| Compound | Symmetry | Case | Theory | Adsorption energy of N by RPBE [eV] |
|---|---|---|---|---|
| Mg4In intermetallic | P2_1/m | (010)-oriented surface | RPBE | -0.49 |
| La4Ir2I | R-3m | (0001) surface | RPBE | -0.58 |
| PrNi2Ga3 intermetallic | Cmcm | (100)-oriented surface | RPBE | -0.99 |
| Mn2Fe7Si3 (manganese iron silicide) | P2_1/m | (101)-oriented surface | RPBE | -0.89 |